Computed values

Q: What does DFT (r2SCAN) give for Cu$_{2}$OI [I-42d]?
A: The Cu–O nearest-neighbor distance is 1.90 Å and the Cu–I nearest-neighbor distance is 2.88 Å.